Simulation summary

crystal & symmetry & method & optical reflectivity R at 450 nm [%] & optical reflectivity R at 550 nm [%] & optical reflectivity R at 633 nm [%] & optical reflectivity R at 650 nm [%] \\
\hline
La2Al2Ge2C & No. 12 & r2SCAN & 49 & 50 & 46 & 46 \\
Ir7Al intermetallic & No. 225 & r2SCAN & 71 & 70 & 71 & 71 \\
antiperovskite Tm3InN & - & r2SCAN & 47 & 52 & 54 & 53 \\
Mg5Rh4Ga2 intermetallic & No. 2 & r2SCAN & 48 & 55 & 56 & 56 \\
Ca2Au3Ga4Al intermetallic & No. 115 & r2SCAN & 51 & 51 & 54 & 54 \\
Mg3In7 intermetallic & No. 12 & r2SCAN & 89 & 89 & 89 & 89 \\
SrScAs (strontium scandium arsenide) & No. 129 & r2SCAN+rVV10 & 29 & 25 & 19 & 20 \\
Sc4Ru3Si (scandium ruthenium silicide) & No. 123 & r2SCAN & 44 & 46 & 51 & 52 \\
Np3Se4 (neptunium selenide) & No. 220 & r2SCAN & 25 & 26 & 29 & 30 \\
Li3Au intermetallic & No. 225 & r2SCAN & 87 & 89 & 90 & 90 \\
Ti5Rh6Au intermetallic & No. 71 & r2SCAN & 55 & 52 & 52 & 53 \\
Mg4Pd15Bi intermetallic & No. 123 & r2SCAN & 61 & 61 & 61 & 61 \\
CaNi5Sb3 (calcium nickel antimonide) & No. 63 & r2SCAN & 39 & 51 & 58 & 59 \\
Ba2Ag3Ga4Sn intermetallic & No. 115 & r2SCAN & 53 & 55 & 57 & 58 \\
Mg3HfPd4 intermetallic & No. 139 & r2SCAN & 41 & 49 & 60 & 61 \\
RhAu2In2Bi2 intermetallic & No. 12 & r2SCAN & 63 & 64 & 63 & 63 \\